According to r2SCAN meta-GGA, the (211) surface of SrIr4In2Ge4 (I-42m) (remark: may be polar) has a surface energy of 1.4 J/m2.
At the r2SCAN+rVV10 level, the (101) surface of Be2Sn2AsP3 (C2) shows a surface energy of 1.1 J/m2.